Simulation summary

| Compound | Space group | Theory | Remark | Result |
|---|---|---|---|---|
| niobium iridium gallium antimonide (Nb2Ir2GaSb) | No. 122 | r2SCAN | - | elastic tensor component C11 280 GPa; elastic tensor component C12 148 GPa; elastic tensor component C13 147 GPa; elastic tensor component C33 276 GPa; elastic tensor component C44 88.1 GPa; elastic tensor component C66 89.7 GPa |
| hafnium nickel germanide (HfNiGe) | No. 62 | r2SCAN | - | elastic tensor component C11 279 GPa; elastic tensor component C12 115 GPa; elastic tensor component C13 102 GPa; elastic tensor component C22 270 GPa; elastic tensor component C23 136 GPa; elastic tensor component C33 297 GPa |
| intermetallic Ba3LaAg4 | No. 6 | r2SCAN | - | elastic tensor component C46 2.2 GPa |
| YTe | P63/mmc | r2SCAN+rVV10 | - | elastic tensor component C11 93.8 GPa; elastic tensor component C12 48.0 GPa; elastic tensor component C13 59.8 GPa; elastic tensor component C33 99.8 GPa; elastic tensor component C44 62.0 GPa |
| magnesium zinc telluride (Mg3ZnTe4) | No. 215 | r2SCAN+rVV10 and r2SCAN | - | elastic tensor component C11 54.0 GPa; elastic tensor component C12 35.4 GPa; elastic tensor component C44 20.9 GPa |
| calcium indium hafnium oxide (CaIn2HfO6) | No. 146 | r2SCAN | - | elastic tensor component C11 271 GPa; elastic tensor component C12 143 GPa; elastic tensor component C13 104 GPa; elastic tensor component C33 210 GPa; elastic tensor component C44 62.1 GPa; elastic tensor component C14 7.8 GPa |
| strontium yttrium telluride (SrY2Te4) | No. 10 | r2SCAN+rVV10 | - | elastic tensor component C46 8.5 GPa |
| zirconium aluminum germanide (Zr4Al11Ge) | No. 47 | r2SCAN | - | elastic tensor component C44 84.2 GPa; elastic tensor component C55 84.2 GPa; elastic tensor component C66 102 GPa |
| intermetallic ZrGaSn | No. 63 | r2SCAN | - | elastic tensor component C11 164 GPa; elastic tensor component C12 68.6 GPa; elastic tensor component C13 85.2 GPa; elastic tensor component C22 138 GPa; elastic tensor component C23 46.2 GPa; elastic tensor component C33 186 GPa |
| intermetallic CaAgSn2 | No. 63 | r2SCAN | elastically unstable | elastic tensor component C11 93.1 GPa; elastic tensor component C12 25.6 GPa; elastic tensor component C13 49.8 GPa; elastic tensor component C22 89.1 GPa; elastic tensor component C23 33.1 GPa; elastic tensor component C33 87.7 GPa |
| NaVSi2O6 pyroxene | - | r2SCAN+U | - | elastic tensor component C46 -3.6 GPa |
| intermetallic Sr3Ag3In8 | No. 71 | r2SCAN | - | elastic tensor component C11 101 GPa; elastic tensor component C12 35.8 GPa; elastic tensor component C13 23.3 GPa; elastic tensor component C22 71.0 GPa; elastic tensor component C23 34.0 GPa; elastic tensor component C33 83.6 GPa |